crystal & symmetry & method & CIE L* & a* coordinate in CIELAB color space & b* coordinate in CIELAB colour space & C*$_{ab}$ \\
\hline
Tm$_2$Ni$_3$Si$_5$ & Ibam & r2SCAN & 75 & 1 & 0.00 & 1 \\
Sr$_2$Ru$_2$CP$_2$ & C2/m & r2SCAN & 69 & 3 & -3 & 5 \\
SrMgIn$_{11}$ & C2/m & r2SCAN & 93 & 0.00 & -1 & 1 \\
RhPt$_6$Au & P4/mmm & r2SCAN & 88 & 0.00 & 3 & 3 \\
MnRhSi & P-62m & r2SCAN & 73 & 3 & -3 & 4 \\
BaCaZn & P4/nmm & r2SCAN+rVV10 & 85 & -2 & 13 & 13 \\
La$_4$Ni$_3$Al$_{16}$ & P4/mmm & r2SCAN & 81 & 0.00 & -3 & 3 \\
Y$_4$PTeSe$_2$ & P2/m & r2SCAN+rVV10 & 55 & 24 & 7 & 25 \\